r2SCAN meta-GGA gives the Ti-Zn-Ga compound Ti₆ZnGa in Pm-3 a shear modulus G of 74.9 GPa, a modulus of elasticity of 185 GPa, a Poisson's ratio σ of 0.23, a density of 5.47 g/cm³, a K of 116 GPa and a universal elastic anisotropy index of 0.05.
r2SCAN meta-GGA predicts that the Sc-Co compound Sc₄Co₃ in R-3m has a shear modulus G of 46.9 GPa, a modulus of elasticity of 117 GPa, a Poisson's ratio σ of 0.25, a density of 4.93 g/cm³, a K of 78.4 GPa and a universal elastic anisotropy index of 1.2.